First-principles data

When Co$_3$Fe$_6$Ni (Amm2) is calculated with EAM (force field), the bulk modulus B is 173 GPa.

We ran PET-OMAD-S (machine-learned potential) on BaMgN$_2$Rh$_2$ (P4/mmm) and found that its bulk modulus B is 106 GPa.

We ran DFT (r2SCAN) on Ba2Zn3Si (Fmmm) and found that its bulk modulus B is 38 GPa.

When L12 IrMn$_3$ (Pm-3m) is calculated with DFT (r2SCAN), the bulk modulus B is 144 GPa.

When Ag$_{12}$Ga$_3$Mg (P4/mmm) is calculated with DFT (r2SCAN), the bulk modulus B is 94 GPa.

We ran DFT (r2SCAN) on AlNO$_2$Zn$_2$ (Cmc2$_1$) and found that its bulk modulus B is 164 GPa.

We ran PET-OMat-S (machine-learned potential) on Al$_3$As$_7$B$_2$In$_2$ (R3m) and found that its bulk modulus B is 66 GPa.

When C$_2$CoIrNi$_4$Zn$_2$ (I4/mmm) is calculated with PET-OMat-S (machine-learned potential), the bulk modulus B is 207 GPa.

We ran hybrid DFT (HSE06) on CsRb2BiF6 (R3) and found that its bulk modulus B is 22 GPa.

When ordered CuTe$_{0.75}$Se$_{0.25}$ (Pmm2) is calculated with DFT (r2SCAN), the bulk modulus B is 26 GPa.

We ran DFT (r2SCAN) on CuSnTi (P6$_3$mc) and found that its bulk modulus B is 103 GPa.

When Sr3In4Ga2As6 (P63mc) is calculated with DFT (r2SCAN), the bulk modulus B is 52 GPa.

We ran DFT (r2SCAN) on PtScSn (P-62m) and found that its bulk modulus B is 130 GPa.

When GaMg$_2$Y$_3$ (P-3m1) is calculated with SevenNet-l3i5 (machine-learned potential), the bulk modulus B is 48 GPa.

We ran DFT (r2SCAN) on DyOs2 (P63/mmc) and found that its bulk modulus B is 228 GPa.

When PS$_3$Tl (Immm) is calculated with DFT (PBEsol), the bulk modulus B is 18 GPa.